DFT results

Crystal; Case; Functional; Remark; Metastable (0/−) thermodynamic transition level above the valence band edge [eV]
beta-N4Si3; Si–B complex (Si_N–B_Si); r2SCAN; "B_Si–Si_N(0) can rearrange into a lower defect; B_Si–Si_N can rearrange into a lower defect"; 3.54